First-principles data

Task: estimate the GGA-PBEsol result for In$_{2}$NP (P3m1).
Answer: S at 298.15 K 115.40 J/(mol K)

Task: estimate the GGA-PBEsol result for delafossite copper indium oxide (CuInO2) (R$\bar{3}$m).
Answer: S at 298.15 K 96.92 J/(mol K)

Task: estimate the GGA-PBEsol result for BAlP$_{2}$ (P$\bar{4}$m2).
Answer: S at 298.15 K 65.40 J/(mol K)

Task: estimate the PET-OMAD-S (machine-learned potential) result for D022 TiAl3 (I4/mmm) (at 6 GPa).
Answer: S at 298.15 K 84.24 J/(mol K)
When TiAl3 (I4/mmm) at ambient pressure is measured, the standard entropy is 94.56 J/(mol K) (298 K).

Q: What does GGA-PBEsol give for PbFCl-type BaFCl (P = 3 GPa)?
A: The S at 298.15 K is 100.23 J/(mol K).

Q: What does PET-OMAD-S (machine-learned potential) give for w-BN (P63mc)?
A: The S at 298.15 K is 7.326 J/(mol K).
In the lab, BN (phase not stated) shows a standard entropy of 14.81 J/(mol K) (298.15 K).

Q: What does GGA-PBEsol give for TaVN$_{2}$ (P$\bar{6}$m2)?
A: The S at 298.15 K is 56.76 J/(mol K).

Q: What does PET-OMAD-S (machine-learned potential) give for chromium disilicide (CrSi2) (P6$_{4}$22)?
A: The S at 298.15 K is 53.79 J/(mol K).
Experiment gives it a standard entropy of 13.96 cal/(mol K) (298 K).